Computed values

crystal & symmetry & functional & volume of the conventional unit cell (40 atoms) [Å³] \\
\hline
Sr2AgO6I & Fm-3m & MACE-MPA-0 (machine-learned potential) & 590.2 \\